DFT results

At the HSE06 level, Al4NAs3 (Amm2) (+3% biaxial strain in the (010) plane, other dimensions held) shows a strain energy of 20.16 meV atom⁻¹ and a ⟨σ∥⟩ (tension positive) of 5.275 GPa. At the BEEF-vdW level, rhombohedral Sb (R-3m) (+4.5% shear strain between [11-20] and [0001]) shows a strain energy of 4.470 meV atom⁻¹ and a τ of 0.904 GPa. According to PET-MAD-S 1.6 (machine-learned potential), Pt3Ag2Cu (P-3m1) (-2% uniaxial strain along [11-20]) has a strain energy of 4.716 meV atom⁻¹ and a uniaxial stress (+ tensile, − compressive) of -5.239 GPa. According to PET-OMAD-S+D3(BJ) (machine-learned potential), AlGa2NP2 (I-4m2, No. 119) (+3% uniaxial strain along [001]) has a strain energy of 4.078 meV atom⁻¹ and a uniaxial stress (+ tensile, − compressive) of 2.835 GPa. According to EAM (force field), palladium (-1.6% uniaxial strain along [111]) has a strain energy of 2.087 meV atom⁻¹ and a uniaxial stress (+ tensile, − compressive) of -2.823 GPa. According to PBEsol, strontium hafnate (Cmcm, No. 63) (+2% biaxial strain in the (001) plane) has a strain energy of 10.12 meV atom⁻¹ and a ⟨σ∥⟩ (tension positive) of 6.001 GPa. At the Tersoff (force field) level, GeSi2 (P-3m1, No. 164) (-1.5% biaxial strain in the (0001) plane) shows a strain energy of 6.171 meV atom⁻¹ and a ⟨σ∥⟩ (tension positive) of -3.220 GPa. According to MACE-MPA-0 (machine-learned potential), Zn3Co2Mn (Cmmm, No. 65) (+1% biaxial strain in the (001) plane) has a strain energy of 0.730 meV atom⁻¹ and a ⟨σ∥⟩ (tension positive) of 0.852 GPa.